Simulation summary

Q: What does HSE06 give for the tantalum–scandium complex (Ta$_\text{Hf}$–Sc$_\text{Hf}$) in ferroelectric orthorhombic hafnium oxide?
A: The total magnetization for charge state q = +1 is 1 Bohr magnetons, the total magnetization for charge state q = 0 is 0 Bohr magnetons, the total magnetization for charge state q = -1 is 1 Bohr magnetons and the total magnetization for charge state q = -2 is 2 Bohr magnetons.

Task: estimate the HSE06 result for a silicon vacancy in HfSiO$_4$ (hafnium silicate) [I4$_1$/amd] (remark: v_Si can rearrange into a lower defect).
Answer: total magnetization for charge state q = -1 1 Bohr magnetons

Task: estimate the HSE06 result for the hydrogen–vacancy complex (H$_\text{i}$–V$_\text{Hf}$) in HfZrO$_4$ (HZO) [Pc] (an ordered alloy).
Answer: total magnetization for charge state q = -1 0 Bohr magnetons and total magnetization for charge state q = -3 0 Bohr magnetons

Task: estimate the HSE06 result for the manganese–magnesium complex (Mn$_\text{Ga}$–Mg$_\text{Ga}$) in α-gallium nitride.
Answer: total magnetization for charge state q = +1 2 Bohr magnetons, total magnetization for charge state q = 0 3 Bohr magnetons, total magnetization for charge state q = -1 4 Bohr magnetons and total magnetization for charge state q = -2 5 Bohr magnetons

Q: What does HSE06 give for the fluorine–carbon complex (F$_\text{i}$–C$_\text{Si}$) in alpha-quartz silica (remark: C_Si–F_i(0) can rearrange into a lower defect; C_Si–F_i can rearrange into a lower defect)?
A: The total magnetization for charge state q = 0 is 1 Bohr magnetons.

Q: What does HSE06 give for B on Al's site next to a vacancy of Al in wurtzite AlN [P63mc] (remark: B_Al–v_Al(+3) can rearrange into a lower defect; the host may rearrange around B_Al–v_Al(+3); B_Al–v_Al can rearrange into a lower defect; another spin is within 0.1 eV)?
A: The total magnetization for charge state q = +3 is 2 Bohr magnetons.

Q: What does HSE06 give for La on Zr's site next to interstitial H in monoclinic ZrO2 [P21/c] (remark: the host may rearrange around La_Zr–H_i(+2))?
A: The total magnetization for charge state q = +2 is 2 Bohr magnetons.

Task: estimate the HSE06 result for the silicon–phosphorus complex (Si$_\text{N}$–P$_\text{Si}$) in β-silicon nitride [P6$_3$/m] (remark: P_Si–Si_N(-1) can rearrange into a lower defect; P_Si–Si_N can rearrange into a lower defect).
Answer: total magnetization for charge state q = -1 1 Bohr magnetons